First-principles data

Q: What does PBEsol give for CaNPSr2 (space group Imma)?
A: The unit-cell volume (20 atoms) is 468.8 Å³.

Q: What does PBEsol give for rocksalt scandium mononitride?
A: The unit cell volume (Z = 4) is 89.05 Å³.

Task: estimate the HSE06 result for CuPd5Ti2 (space group I4/mmm).
Answer: cell volume V 234.6 Å³ and number of formula units Z 2

Task: estimate the PET-MAD-S 1.6 (machine-learned potential) result for ordered Cd0.5Hg0.5Se0.25S0.5Te0.25 (space group Pm).
Answer: unit-cell volume 230.6 Å³, number of atoms in the cell 8 and volume per atom 28.82 Å³

Q: What does LDA give for Sr2Ir2GaSi (space group P4mm)?
A: The unit cell volume (6 atoms) is 130.9 Å³.

Task: estimate the r2SCAN result for NaOs6Si6Sr2Y2 (space group I4/mmm).
Answer: unit-cell volume 697.0 Å³ and number of atoms in the cell 34

Task: estimate the WC result for B1 barium sulphide.
Answer: volume of the unit cell (Z = 4) 254.0 Å³

Q: What does r2SCAN give for Y2Se3 (yttrium sesquiselenide) (space group C2/m)?
A: The cell volume V is 578.8 Å³ and the number of formula units Z is 4.

Q: What does EAM (force field) give for CoPd (space group Cmmm)?
A: The conventional cell volume is 210.7 Å³, the number of atoms in the cell is 16 and the volume per atom is 13.17 Å³.

Q: What does r2SCAN give for Al2Co7Fe11 (space group P4/mmm)?
A: The unit cell volume (Z = 1) is 229.8 Å³.

Task: estimate the BEEF-vdW result for Pt4SSe3 (space group Pm-3m).
Answer: unit-cell volume 147.2 Å³ and number of formula units Z 1

Task: estimate the r2SCAN result for LaMg5Sc4 (space group P4/mmm).
Answer: volume of the conventional unit cell (10 atoms) 248.5 Å³ and volume per atom 24.85 Å³

Task: estimate the HISS+SOC result for Al3Pt2TiW2 (space group P4mm).
Answer: cell volume V 119.9 Å³ and number of formula units Z 1

Task: estimate the PET-OMAD-S (machine-learned potential) result for MgZn3S3Se (space group R3m).
Answer: conventional cell volume (hexagonal axes) 499.1 Å³ and number of atoms in the cell 24

Q: What does PET-MAD-S 1.6 (machine-learned potential) give for Ag3Au2La3 (space group P-62m)?
A: The cell volume V (8 atoms) is 204.9 Å³.

Q: What does r2SCAN give for Ir2LaSi2 (space group I4/mmm)?
A: The cell volume (Z = 2) is 176.6 Å³ and the volume per atom is 17.66 Å³.

Task: estimate the r²SCANh result for AlN2Ta (space group P63/mmc).
Answer: cell volume (8 atoms) 74.80 Å³

Q: What does r2SCAN give for NpZrB4 (space group P6/mmm)?
A: The unit-cell volume (6 atoms) is 65.76 Å³.

Q: What does r²SCAN+rVV10 give for C16H14N2O5 (space group P-1)?
A: The volume of the conventional unit cell is 682.3 Å³, the number of atoms in the cell is 74 and the volume per atom is 9.220 Å³.

Q: What does r2SCAN give for A15 Mo3Ga (space group Pm-3n)?
A: The unit cell volume is 121.0 Å³ and the number of formula units Z is 2.

Task: estimate the PET-MAD-S 1.6 (machine-learned potential) result for Fr4Mg2Se3Te (space group Cm).
Answer: conventional cell volume 811.6 Å³, number of formula units Z 2 and volume per atom 40.58 Å³

Q: What does LDA give for CoFe2Ni (space group Pmmm) (remark: doubtful)?
A: The unit cell volume (4 atoms) is 40.34 Å³.

Q: What does r²SCAN+rVV10 give for Pb3Sb2 (space group R-3m)?
A: The unit cell volume (hexagonal axes, 15 atoms) is 487.2 Å³ and the volume per atom is 32.48 Å³.

Task: estimate the r2SCAN result for AuO6Pd3 (space group Cmmm).
Answer: cell volume V (20 atoms) 233.2 Å³

Task: estimate the PBE result for CHf3N3W (space group P4mm).
Answer: unit cell volume (Z = 1) 92.27 Å³ and volume per atom 11.53 Å³

Q: What does r2SCAN give for Ba6Cu9O20Y3 (space group P-1)?
A: The volume of the conventional unit cell is 525.2 Å³ and the number of atoms in the cell is 38.

Q: What does MACE-MPA-0 (machine-learned potential) give for VCo3N (space group P4/mmm)?
A: The unit cell volume is 51.67 Å³, the number of atoms in the cell is 5 and the volume per atom is 10.33 Å³.

Q: What does r2SCAN give for Al5Fe2Ti (space group I4/mmm)?
A: The cell volume V (Z = 2) is 225.9 Å³ and the volume per atom is 14.12 Å³.

Task: estimate the r²SCAN+rVV10 result for BrCsI (space group I4/mmm).
Answer: unit cell volume 564.4 Å³, number of formula units Z 4 and volume per atom 47.03 Å³

Q: What does r2SCAN give for Eu2C6HS (space group R3m)?
A: The unit-cell volume (hexagonal axes, Z = 3) is 392.1 Å³ and the volume per atom is 13.07 Å³.

Task: estimate the PBE result for cubic tin monophosphide.
Answer: unit cell volume 174.8 Å³, number of atoms in the cell 8 and volume per atom 21.85 Å³

Q: What does PBEsol give for Cu2Li (space group P6/mmm)?
A: The unit cell volume is 36.68 Å³ and the number of atoms in the cell is 3.